DFT results

DFT-PBEsol gives Al2 Co1 Y1 Zn1 (I4mm, tetragonal) a density of states N(E) averaged over approximately E$_F$ ± 0.2 eV of 0.782 states/eV per atom, a G$_{VRH}$ of 31.94 GPa, an E$_{VRH}$ of 86.62 GPa, an elastic constant C$_{11}$ of 122.9 GPa, an elastic constant C$_{12}$ of 87.06 GPa and an elastic constant C$_{13}$ of 86.37 GPa.
DFT (r2SCAN) gives K3Al4(PO4)2F9 (P21/m) a V$_{zz}$ at the P nucleus of 1.14 ×10²¹ V/m² and an EFG asymmetry parameter η at the P site of 0.23.
optPBE-vdW predicts that Ba3 Mn2 S6 (I4/mmm, tetragonal) has a density of states N(E) averaged over approximately E$_F$ ± 0.4 eV of 0.332 states/eV per atom, a degree of spin polarisation around E$_F$ of 75.13 % and a largest on-site spin moment of 3.578 Bohr magnetons.
DFT (r2SCAN) predicts that Cu3MoO3F3 (R3) (remark: signs depend on the cell's orientation) has a second-order non-linear optical coefficient d33 of 49.5 pm/V, a second-order non-linear optical coefficient d31 of -48.5 pm/V, a second-order non-linear optical coefficient d22 of 21.0 pm/V and a second-order non-linear optical coefficient d11 of 5.23 pm/V.
r²SCAN+D3(BJ) predicts that Sr4O2IBr3 (Cm) has an average ε$_∞$ of 3.313 and a static refractive index n(0) averaged over directions of 1.820.
r²SCAN+U predicts that LuTiO$_3$ perovskite (at 300 K) has a phonon thermal conductivity along the a axis of 5.0 W/(m·K), a lattice thermal conductivity along [010] of 4.0 W/(m·K) and a lattice thermal conductivity along the c axis of 4.3 W/(m·K).
DFT (r2SCAN) gives In3 Ni1 Rh2 (P$\bar{3}$m1, trigonal) a nickel 3d density of states at the Fermi energy per eV per nickel atom of 0.73, a rhodium 4d density of states at the Fermi energy per eV per rhodium atom of 0.66, an indium 5s density of states at the Fermi energy per eV per indium atom of 0.025 and an indium 5p density of states at the Fermi energy per eV per indium atom of 0.23.
DFT (r2SCAN) predicts that a (011) slab of Y-211 (Y-211) (top layer Cu, then 2 O, from the bulk band edges) has a conduction band minimum below the vacuum level of 3.07 eV.
OFR2 gives C1 Hf2 Te1 (P6$_3$/mmc, hexagonal) an E$_f$ of -0.98 eV atom⁻¹.
r²SCAN+rVV10 gives the orthorhombic SrSnO$_3$(010)/cubic SrTiO$_3$(100) interface a separation work of 2.97 J/m^2, a shortest distance across the interface of 1.95 Å and an interfacial dipole energy of -2.65 eV.
r²SCAN with HSE06 band edges predicts that a fluorine-for-oxygen substitution in Ba2 Ga1 Nb1 O6 (Fm$\bar{3}$m, cubic) (remark: further charges may be stable) has a donor level (1+/0) above E$_v$ of 3.90 eV.
DFT (r2SCAN) predicts that Ag7 Au1 Pd4 (P$\bar{1}$, triclinic) has a palladium 4d density of states at the Fermi energy per eV per palladium atom of 0.34, a silver 4d density of states at the Fermi energy per eV per silver atom of 0.047 and a gold 5d density of states at the Fermi energy per eV per gold atom of 0.066.
PBEsol+DMFT predicts that Ge1 Li2 Mo1 N4 (I$\bar{4}$, tetragonal) has a largest screened d-shell local moment in the paramagnetic phase of 0.000 Bohr magnetons and a largest instantaneous d-electron local moment of 1.656 Bohr magnetons.
PET-OMat-S (machine-learned potential) gives Ti6RuTe2 (P-62m) a bulk modulus B of 113 GPa.
r²SCAN+rVV10 predicts that B1 Ba1 Cu1 Se3 (C2/m, monoclinic) has a hull distance of 83 meV/atom, an atomization energy per atom of 4.35 eV atom⁻¹ and a ρ$_{calc}$ of 5.13 g/cm^3.
DFT (r2SCAN) predicts that chalcopyrite NaPN$_2$ (I$\bar{4}$2d, tetragonal) (at 300 K) has an ω at 50% κ$_{ph}$ accumulation (100 nm grains) of 166 cm⁻¹ and an ω at 90% κ$_{ph}$ accumulation (100 nm grains) of 438 cm⁻¹.
r²SCAN+rVV10 predicts that Ir1 Pd1 S5 Zn2 (Pm, monoclinic) has a V/N of 18.3 Å³ per atom.
r²SCAN+U+rVV10 predicts that YCu3CrTc3O12 (R-3) has a magnetic moment of 0.15 Bohr magnetons per atom.
DFT (r2SCAN) predicts that Ac1 O6 Tm1 W1 (P312, trigonal) (remark: 4f levels left out) has a calculated bandgap energy of 3.66 eV.
DFT (r2SCAN) gives Au1 O8 P2 Tc1 (P$\bar{1}$, triclinic) a local magnetic moment on Au of -0.42 Bohr magnetons and a local magnetic moment on Tc of 1.61 Bohr magnetons.
DFT (r2SCAN) predicts that Cu1 Sb3 Sn2(021) surface (Cc, monoclinic) has a specific surface energy of 0.55 J/m^2.
DFT (r2SCAN) predicts that the 193Ir Mössbauer spectrum of Al3 Ir2 Y1 (P6/mmm, hexagonal) has an Ir Mössbauer isomer shift with respect to iridium metal of 0.05 mm/s.
r²SCAN+rVV10 with HSE06 band edges predicts that a bromine-for-selenium substitution in As1 Ge1 Se1 (C2/m, monoclinic) (remark: further charges may be stable) has a ZPL energy for hole capture by the -1 charge state of 0.67 eV, a reorganization energy for hole capture by the q = -1 defect of 0.20 eV, an average phonon energy ⟨ħω⟩ for hole trapping at a defect of charge -1 of 16 meV, a classical activation energy for non-radiative capture of a hole by the defect with charge -1 of 0.27 eV, a peak emission energy E$_{em}$ for hole capture at charge -1 (if radiative) of 0.47 eV and a free-to-bound emission linewidth at room temperature (hole capture in charge state -1) of 0.25 eV.
LMBJ gives CaLi4As2 (C2/m) (on the lattice of CaLi4P2) (remark: doubtful) an average electron effective mass of 0.47 mₑ.
hybrid DFT (HSE06) gives C2 K1 N4 Sc1 (Pbcn, orthorhombic) a calculated bandgap energy of 4.61 eV.
DFT (r2SCAN) gives the (101) surface of La2Ni2O5 (C2/c) a specific surface energy of 1.15 J/m^2.
DFT (r2SCAN) gives RbOs$_2$O$_6$ beta-pyrochlore a shear modulus of 85 GPa and a Young's modulus of 211 GPa.
DFT (r2SCAN) gives Ag2 S6 Sc2 U1 (C2/m, monoclinic) a hull distance of 21 meV/atom, an atomization energy per atom of 4.88 eV atom⁻¹, a ρ$_{calc}$ of 4.83 g/cm^3 and a heat of formation with spin-orbit effects included of -1.517 eV atom⁻¹.
HSE06 with spin–orbit coupling predicts that the interface of CdTe with MgTe, coherently strained to (001)-oriented CdTe has a conduction band offset of MgTe with respect to CdTe of 1.007 eV, a valence band offset of CdTe with respect to MgTe of 0.661 eV, a calculated E$_g$(CdTe) of 1.266 eV and a calculated E$_g$(MgTe) of 2.935 eV.
r²SCAN with spin–orbit coupling gives As1 Be2 Ge2 P3 (C2, monoclinic) (remark: The undoped crystal's own electrons and holes change the coefficient by 10 μV/K or more up to 10¹⁸ per cm³ at 900 K, and the second set's often at heavier doping and lower temperature too. Those values hang on the gap, and on giving electrons and holes the same relaxation time. r2SCAN usually makes a gap too narrow. HSE06 gives these bands a gap of 1.44 eV) a thermoelectric power of the undoped crystal at 600 K with density-of-states scattering of -27 μV K⁻¹ and a thermoelectric power of the undoped crystal at 900 K with density-of-states scattering of -48 μV K⁻¹.
DFT (r2SCAN) gives Ca5MgAg4 (P4/mmm) an unscreened intraband plasma energy of 5.54 eV, a smallest principal Drude plasma energy ħω_p of 5.00 eV, a lowest plasmon frequency of 7.20 eV, a plasmonic FOM (−Re ε/Im ε) at 633 nm of 1.1, a total solar absorptance of an opaque surface of 28 % and a T$_{lum}$ (film thickness 10 nm) of 50 %.
hybrid DFT (HSE06) gives Zn on Ga's site next to a vacancy of Ga in InGaZnO4 (P2/m) (an ordered alloy) (remark: the host may rearrange around Zn_Ga–v_Ga(-1)) a total magnetic moment in charge state -1 of 1 Bohr magnetons.